Computed values

r2SCAN+rVV10 run on monoclinic CdTlRb2Br6 (space group P21/c, No. 14) finished: formation energy = -1.31 eV per atom
r2SCAN+U run on Cu2MgMn4(PO4)6 (space group P1) finished: formation energy = -2.21 eV per atom